First-principles data

With r2SCAN+rVV10, we obtain for body-centered cubic strontium a conventional cell volume (2 atoms) of 109.4 Å³.

Calculations on Sr2CuO4 (I4/mmm) with PBEsol+D3(BJ) yield a cell volume (14 atoms) of 175.8 Å³ and a volume per atom of 12.56 Å³.

Calculations on V2Co (P-3m1) with DFT (PBEsol) yield a volume of the unit cell of 71.02 Å³, a number of formula units Z of 2 and a volume per atom of 11.84 Å³.

With r2SCAN+rVV10, we obtain for AgCu2Se2 (Pmma) a conventional cell volume of 186.4 Å³ and a number of formula units Z of 2.

With DFT (PBEsol), we obtain for BaCdW2O8 (I-4m2) a conventional cell volume of 399.8 Å³ and a number of atoms in the cell of 24.

Calculations on Si4Sn3Ge (P-43m) with PET-OMAD-S (machine-learned potential) yield a cell volume V of 203.2 Å³ and a number of formula units Z of 1.

Calculations on Pb5S4Te (C2/m) with PET-OMat-S (machine-learned potential) yield a volume of the unit cell of 573.1 Å³, a number of formula units Z of 2 and a volume per atom of 28.65 Å³.

With DFT (PBE), we obtain for Gd3GaS6 (Pnnm) a cell volume V (Z = 2) of 433.4 Å³.